## Zn₃NaCsO₄ (#8)
DFT-r2SCAN results
ΔE_f: -1.54 eV per atom

## Mn₁₂Sc (#119)
DFT-r2SCAN results
ΔE_f: 0.00 eV per atom

## CrCl2 (Pnnm)
PET-OMATPES (a learned potential that was trained on r2SCAN), at its own relaxed structure and not DFT's results
ΔE_f: -1.47 eV per atom
experiment: formation enthalpy -395 kJ/mol (orthorhombic)

## BaAg₂K₂Cl₆ (#12)
r2SCAN+rVV10 results
ΔE_f: -1.80 eV per atom

## Sm3NbO4S3 (Pna21)
DFT-r2SCAN results
ΔE_f: -2.98 eV per atom

## Ag₈AuPt₂ (#12)
PET-OMAD-S (machine-learned potential) results
ΔE_f: 0.01 eV per atom

## Y₈C₃OS₃ (#166)
DFT-r2SCAN results
ΔE_f: -1.63 eV per atom

## Fe2Al (I4/mmm)
PET-OMat-S (machine-learned potential) results
ΔE_f: -0.24 eV per atom